Simulation summary

1. LiSc2SbO6 (Pmn21): PBEsol E<sub>f</sub> -2.69 eV per atom